First-principles data

compound & space group & method & result \\
\hline
monoclinic KCe(CO$_3$)$_2$ & C2/c & r2SCAN+U & unit cell volume (Z = 4) 566.8 Å³ \\
In$_{2}$SeS & P2/m & AM05 & unit cell volume 202.3 Å³; number of formula units Z 2 \\